According to DFT-r2SCAN, intermetallic Y₅Ir₂Ga (I4/mcm, tetragonal) has a states at Fermi level with spin-orbit coupling of 0.81 per eV per atom.
According to r2SCAN+rVV10, CaEuBr4 (P2/m) has a nearest neighbours (Ca–Br) of 2.90 Å and a nearest neighbours (Eu–Br) of 3.00 Å.
According to DFT-HSE06, interstitial H in HfZrO4 (Pc) (an ordered alloy) has a net spin moment (charge +1) of 0 μB and a net spin moment (charge -1) of 0 μB.
According to HSE06 + SOC, electrons in La3Ga5HfO14 (P321) has a Seebeck coefficient at 900 K (doping 1e+18 per cm³) of -527 μV/K, a Seebeck coefficient at 900 K (doping 1e+19 per cm³) of -330 μV/K and a Seebeck coefficient at 900 K (doping 1e+20 per cm³) of -151 μV/K.
At the r2SCAN+rVV10 with HSE06 band edges level, Ga on the Al site in GaAlSb₂ (gallium aluminum antimonide) (P-4m2, tetragonal) (growth conditions most conducive to defect formation) shows a formation energy with Fermi level at valence band top (charge 0) of -0.03 eV.
At the DFT-r2SCAN level, intermetallic ErPtSn (P-62m, hexagonal) shows an elastic constant (C11) of 210 GPa, an elastic constant (C12) of 81.9 GPa, an elastic constant (C13) of 91.6 GPa, an elastic constant (C33) of 169 GPa and an elastic constant (C44) of 69.3 GPa.
At the DFT-r2SCAN level, intermetallic SrAuGa (Imm2, orthorhombic) shows a magnetic moment of 0.0 μB per atom.
According to DFT-r2SCAN, intermetallic La₂Cu₃AgSn₄ (P-4m2, tetragonal) has a width of hyperbolic range of 0.00 eV and a mean interband ε2 from 800 to 2500 nm of 26.
At the DFT-r2SCAN level, Yb3GaC (Pm-3m) shows a states at the Fermi level per eV per atom of its element (Yb 5d) of 0.57, a states at the Fermi level per eV per atom of its element (Yb 4f) of 2.41, a states at the Fermi level per eV per atom of its element (Ga 4s) of 0.015, a states at the Fermi level per eV per atom of its element (Ga 4p) of 1.14 and a states at the Fermi level per eV per atom of its element (C 2p) of 0.75.
At the r2SCAN+rVV10 level, HgCd4Te5 (R3m) (remark: without LO-TO splitting) shows a highest zone-center phonon of 160 cm⁻¹.
At the DFT-PBEsol level, KMn4O8 (I4/m) shows a volume of 10 Å³ per atom.
At the DFT-HSE06 level, Cu₄MgNb₂Te₈ (copper magnesium niobium telluride) (C2, monoclinic) shows a calculated least direct gap of 1.42 eV.
At the DFT-PBEsol level, intermetallic CrMoPd₈ (P4/m, tetragonal) (in the CrMoNi₈ lattice) shows a lowest optical phonon at the zone centre (negative if imaginary) of 191.4 cm⁻¹.
At the DFT-r2SCAN level, intermetallic Ta₅Zr (Cmmm, orthorhombic) shows a density of 14.68 g/cm³, a mean distance to the nearest neighbour of 2.840 Å, a lattice constant a of 4.748 Å, a lattice constant b of 14.20 Å, a lattice constant c of 3.341 Å and a mean distance from the Zr site to its 8 nearest neighbours of 2.950 Å.
According to DFT-r2SCAN, Sr₂Ag₆P₅ (strontium silver phosphide) (I4/mmm, tetragonal) has a states at the Fermi level per eV per atom of its element (Sr 4d) of 0.068, a states at the Fermi level per eV per atom of its element (Ag 4d) of 0.064 and a states at the Fermi level per eV per atom of its element (P 3p) of 0.32.
At the PET-OMat-S (machine-learned potential) level, intermetallic NiCu₄ (I4/mmm, tetragonal) shows a formation energy of 0.0 eV per atom.
At the r2SCAN shifted to the HSE06 gap level, KTl2F7 (Cmmm) shows a refractive index at 589 nm (along a) of 1.61, a refractive index at 589 nm (along b) of 1.61 and a refractive index at 589 nm (along c) of 1.58.
According to HSE06+D3(BJ), BiAs₂Te₃ (P-3m1, trigonal) has a calculated band gap of 0.0 eV.
At the DFT-HSE06 level, elpasolite caesium silver antimony chloride shows a calculated band gap of 2.1 eV.
At the DFT-r2SCAN level, BaLa₂ZnTeS₄ (I4/mcm, tetragonal) shows a magnetic moment of 0.0 μB per atom.
According to QSGW with the vertex, Na₃WO₄Cl (P4/nmm, tetragonal) (geometry optimized with r2SCAN) has a calculated least direct gap of 8.62 eV.
According to EAM (force field), intermetallic Zr₄CoNi (I422, tetragonal) has a volume of 18 Å³ per atom.
According to DFT-r2SCAN, a (100)-oriented surface of LiCa₃O (lithium calcium oxide) (Pm-3m, cubic) has a surface energy of 0.5 J/m².
According to DFT-HSE06, MgSbAlTe4 (I-4) has a formation energy of -0.4 eV per atom.
According to DFT-r2SCAN, intermetallic Fe₂Pt₂Cu (C2/m, monoclinic) has a formation energy of -0.2 eV per atom.
At the r2SCAN+rVV10 level, the (100) surface of ZnBe2S3 (Cmc21) shows a surface ionization energy of 6.9 eV.
According to DFT (LDA), Ag₃HF₂ (P-3m1, trigonal) has a density of states within about 0.2 eV of the Fermi level of 0.098 states/eV per atom.
According to r2SCAN+U, BaCo₂(PO₄)₂ (R-3, rhombohedral) has an energy above hull of 0.0 meV/atom and a density of 4.66 g/cm³.
According to HSE06 + SOC, electrons in CaTe2F10 (C2/c) has a Seebeck coefficient at 600 K (doping 1e+18 per cm³) of -710 μV/K, a Seebeck coefficient at 600 K (doping 1e+19 per cm³) of -512 μV/K, a Seebeck coefficient at 600 K (doping 1e+20 per cm³) of -315 μV/K and a Seebeck coefficient at 600 K (doping 1e+21 per cm³) of -130 μV/K.
According to r2SCAN+rVV10, a film of yttrium orthosilicate (10-1) (C2/c) on tin dioxide (110) (P4₂/mnm) has a work of separation of 1.41 J/m², a shortest distance across of 2.02 Å and an interface dipole of -0.91 eV.
At the DFT-r2SCAN level, intermetallic Mg₄NiPb (P4/nbm, tetragonal) shows a volume of 21 Å³ per atom.
At the DFT-r2SCAN level, intermetallic Y₃Fe₇Ga₂ (R-3m, rhombohedral) shows an electrons per atom (filled shells, Ga 4p) of 2.6 and a band centre from the Fermi level (filled shells, Ga 4p) of -3.00 eV.